{"compound": "CuCd₂AlTe₄", "space_group": "I4̄", "system": "bands: hse06, direction: fastest, kelvin: 300, field: 100, length: 50", "method": "ensemble Monte Carlo (on r2SCAN's valleys corrected by HSE06)", "peak drift velocity v_p of electrons [10⁷ cm/s]": 1.40, "field required for 90% of maximum electron velocity [kV/cm]": 10, "field E_p at the maximum of the electron velocity-field characteristic [kV/cm]": 14, "relative decrease in electron velocity between the peak-velocity field and twice that field [%]": 20, "electron drift velocity v_d at E = 100 kV/cm [10⁷ cm/s]": 0.61, "electron ⟨E⟩ at 100 kV/cm [eV]": 0.756}